Calculated properties

At the r²SCAN level, Ba2Fe2Zn2GeAs3 in Pm shows a cell volume of 222.6 Å³, a number of formula units Z of 1 and a volume per atom of 22.26 Å³.